Simulation summary

BiNiB3O7 (space group Aem2)
functional: r²SCAN+U
net moment: 0.00 μB/formula unit

Pt-Ni-Pd compound Pt4Ni2Pd3 (space group Immm)
functional: r²SCAN
remark: another spin order may be lower
net moment: 3.78 μB/formula unit

MnNi2V2O8 (space group Cmce)
functional: r²SCAN
remark: another spin order may be lower
net moment: 9.00 μB/formula unit

tungsten nickel boride (W3NiB3) (space group Cmcm)
functional: r²SCAN
net moment: 0.00 μB/formula unit